{"formula": "Na₄NiRuO₆", "sg": "C2, No. 5", "xc": "r2SCAN+U", "magnitude of e²qQ/h at the Ru site [MHz]": 38.9, "maximum ruthenium nuclear quadrupole resonance (NQR) frequency [MHz]": 10.8}
{"formula": "Ge₂SeS", "sg": "P2₁/m, No. 11", "case": "Eu_Ge, Wyckoff 2e, fractional coordinates (0.11, 0.25, 0.37), defect formation energy minimized over allowed chemical potentials", "xc": "r2SCAN+rVV10 with HSE06 band edges", "formation energy in the 0 charge state with the Fermi level at the valence band maximum [eV]": 0.51}
{"formula": "BeB₂O₄", "sg": "Cc, No. 9", "xc": "r2SCAN", "G [GPa]": 179, "Young's modulus [GPa]": 434}
{"formula": "MgSn₄Te₅", "sg": "R3̄m, No. 166", "xc": "PBEsol", "calculated energy gap [eV]": 0.0}
{"formula": "Mg₆RhGa₁₂", "sg": "R3̄, No. 148", "xc": "r2SCAN", "CIELAB lightness": 90, "color coordinate a*": 0.00, "yellowness (b*)": 1, "CIE 1976 a,b chroma": 1}
{"formula": "ZnGaON", "sg": "Pca2₁, No. 29", "case": "v_Ga", "xc": "r2SCAN with HSE06 band edges", "remark": "further charges may be stable", "no. of unpaired e⁻ (charge +3)": 0.00, "no. of unpaired e⁻ (charge +1)": 0.00, "no. of unpaired e⁻ (charge -1)": 2, "no. of unpaired e⁻ (charge -2)": 1}
{"formula": "Zr₂Al", "sg": "I4/mcm, No. 140", "xc": "HSE06", "cell volume per atom [Å^3/atom]": 21}
{"formula": "VSi₂/Si(110) contact", "xc": "r2SCAN", "interfacial energy σ [J/m2]": 1.62}
{"formula": "SrMgF4", "sg": "Cmc21", "case": "Li on Mg's site, in the growth that favours it most", "xc": "r2SCAN with HSE06 band edges", "remark": "further charges may be stable", "formation energy in the 0 charge state with the Fermi level at the valence band maximum [eV]": 0.69, "formation energy in the -1 charge state with the Fermi level at the valence band maximum [eV]": 3.53}
{"formula": "RhPt₂Al₄", "sg": "R3̄m, No. 166", "xc": "r2SCAN", "G [GPa]": 95.5, "Young's modulus [GPa]": 243, "ν": 0.27, "ρ_calc [g/cm^3]": 9.45, "inverse volume compressibility [GPa]": 178, "universal elastic anisotropy index": 0.00}
{"formula": "Sr₆ScAl(BO₃)₆", "sg": "R3̄, No. 148", "case": "La_Sr, at the chemical potential limit most favorable to the defect", "xc": "r2SCAN with HSE06 band edges", "remark": "further charges may be stable", "formation energy in the +1 charge state with the Fermi level at the valence band maximum [eV]": -3.81, "formation energy in the 0 charge state with the Fermi level at the valence band maximum [eV]": 1.90, "formation energy in the -2 charge state with the Fermi level at the valence band maximum [eV]": 14.20, "formation energy in the -3 charge state with the Fermi level at the valence band maximum [eV]": 20.64}
{"formula": "Zr₂ON₂", "sg": "P1, No. 1", "xc": "r2SCAN + spin-orbit coupling", "spin-splitting energy ΔE (VB) [meV]": 5, "conduction band spin-splitting energy [meV]": 0.00}
{"formula": "MnTe2", "sg": "P63mc", "case": "on the lattice of TiTe2", "xc": "rev-vdW-DF2", "net spin moment [Bohr magnetons per atom]": 0.9}
{"formula": "Te-on-Ge or Te-on-Si substitutional defect at the interface of SiO₂ on (001) Si₀.₇₅Ge₀.₂₅", "case": "1.66×10¹⁴ atoms/cm²", "xc": "r2SCAN", "remark": "another sort of site lies lower; energies inside the oxide are probably several eV too high; a lone dopant may differ; an idealized interface; this method failed its lab check", "energy change on moving the impurity from the main interface site to the Si site in the first atomic layer of Si₀.₇₅Ge₀.₂₅ [eV]": 2.68, "E(X_O, interface) − E(X, main interface site) [eV]": -0.85, "E(Si site, bulk SiO₂) − E(main interface site) [eV]": 5.49, "E(O site, bulk SiO₂) − E(main interface site) [eV]": -0.88}
{"formula": "Ra₂CuV₂F₁₂", "sg": "P1, No. 1", "xc": "HSE06", "calculated energy gap [eV]": 3.4}
{"formula": "NbSi₂/BeTe(001) contact", "xc": "r2SCAN", "interfacial energy σ [J/m2]": 1.48}
{"formula": "stannite copper zinc germanium sulfide", "case": "n-type carriers", "xc": "PBEsol on HSE06 bands + spin-orbit coupling", "drift mobility μd at T = 300 K [cm²/(V s)]": 870, "weighted mobility μw at 300 K [cm²/(V s)]": 85, "D(300 K) [cm²/s]": 22, "momentum relaxation time at 300 K [fs]": 110, "relative contribution of the acoustic branches to electrical resistivity (nearest 5%)": 0.00, "conductivity mass (300 K) [m₀]": 0.23}
{"formula": "rhombohedral perovskite BiAlO₃", "xc": "r2SCAN", "average atomic volume at 300 K [Å^3/atom]": 11.26, "ρ(300 K) [g/cm^3]": 8.38, "static bulk modulus [GPa]": 130, "experimental value": "density 8.201 g/cm³ (perovskite, from unit-cell volume)"}
{"formula": "zinc-blende beryllium selenide", "xc": "HSE06+D3", "net spin moment [Bohr magnetons per atom]": 0.0}
{"formula": "VWIrPt", "sg": "Pmmm", "xc": "r2SCAN", "Drude plasma energy ħΩ_p [eV]": 6.08, "root-mean-square Fermi velocity [×10⁵ m/s]": 6.44, "λ × ρ0 [×10⁻¹⁶ Ω m²]": 9.04, "min. plasma freq. [eV]": 5.96, "largest principal plasma frequency [eV]": 6.18, "figure of merit ρλ along the optimal transport axis [×10⁻¹⁶ Ω m²]": 8.48}
{"formula": "BaSrAgSb", "sg": "F4̄3m, No. 216", "case": "Pb_Sb, 1 of 8 replaced", "xc": "AM05", "remark": "doubtful: it includes the strain energy of another functional's geometry", "ΔE_sub [eV]": 1.0}
{"formula": "Ac₂CuRuO₆", "sg": "I4/m, No. 87", "xc": "r2SCAN", "net spin moment [Bohr magnetons per atom]": 0.3}
{"formula": "In₂SnO₅", "sg": "Cmcm, No. 63", "case": "v_In", "xc": "HSE06", "remark": "further charges may be stable", "(3-/2-) triple acceptor level above the valence band [eV]": 2.54, "(3-/2-) triple acceptor level below the conduction band [eV]": 0.38}
{"formula": "Sc₇Pd₂Se₂", "sg": "Imm2, No. 44", "xc": "r2SCAN", "nearest-neighbour Sc–Pd distance [Å]": 2.64, "nearest-neighbour Sc–Se distance [Å]": 2.77}
{"formula": "Sr₂P₂O₇ (strontium pyrophosphate)", "sg": "C2/m, No. 12", "case": "(110) face, 17.0 Å slab", "xc": "HSE06", "calculated energy gap [eV]": 5.6}
{"formula": "Pr₂US₅", "sg": "Pnma, No. 62", "xc": "r2SCAN shifted to the HSE06 gap", "zero-frequency electronic refractive index": 2.68, "ion-clamped dielectric constant": 7.16, "n(589 nm)": 2.95, "optical birefringence (λ → ∞)": 0.142, "birefringence Δn at 589 nm": 0.132, "E_onset (direct absorption, α = 1/μm) [eV]": 1.72}
{"formula": "InAlSb₂", "sg": "I4̄2d, No. 122", "xc": "r2SCAN and r2SCAN+rVV10", "remark": "signs depend on the cell's orientation", "electro-optic coefficient r63 [pm/V]": -3.54, "electro-optic coefficient r41 [pm/V]": -3.30}
{"formula": "MgAuIn", "sg": "P-62m", "xc": "r2SCAN", "5d orbital population per Au atom (occupied states)": 9.7, "Au 5d-band center vs. EF (occupied states) [eV]": -5.20, "5s orbital population per In atom (occupied states)": 1.5, "In 5s-band center vs. EF (occupied states) [eV]": -5.36, "5p orbital population per In atom (occupied states)": 2.5, "In 5p-band center vs. EF (occupied states) [eV]": -3.32}
{"formula": "RbSc₃F₁₀", "sg": "Pmma, No. 51", "case": "n-type carriers", "xc": "HSE06 + spin-orbit coupling", "maximum power factor per unit relaxation time (PF/τ) at 300 K [×10¹⁰ W/(m K² s)]": 13, "maximum power factor per unit relaxation time (PF/τ) at 600 K [×10¹⁰ W/(m K² s)]": 27, "maximum power factor per unit relaxation time (PF/τ) at 900 K [×10¹⁰ W/(m K² s)]": 32}
{"formula": "Ca₄Zn₃Ge", "sg": "R3̄m, No. 166", "xc": "r2SCAN", "unscreened free-electron (Drude) plasma energy [eV]": 4.74, "minimum unscreened ħω_p over polarizations [eV]": 4.57, "ħω of the lowest plasmon [eV]": 12.07, "plasmonic quality factor −ε1/ε2 at 633 nm": 0.44, "total solar absorptance of an opaque surface [%]": 36, "daylight transmittance of a 10 nm film [%]": 34}
{"formula": "cubic Au(110)/cubic FeRh(110)", "xc": "r2SCAN+rVV10", "work of separation [J/m2]": 3.11, "shortest distance across the interface [Å]": 2.57, "ΔΦ (Au relative to FeRh) [eV]": 0.0552}
{"formula": "Fm-3m NiSi2(110) on Fm-3m TiN(100), fit 2", "xc": "r2SCAN+rVV10", "work of separation [J/m2]": 1.41, "shortest distance across the interface [Å]": 2.60, "ΔΦ (NiSi₂ relative to TiN) [eV]": 1.86}